r2SCAN+rVV10 predicts that K2CaYbBi2 (P-4m2) has an E_f of -0.8 eV per atom.
r2SCAN+rVV10 predicts that Sn11AsS24 (#148) has an E_f of -0.5 eV per atom.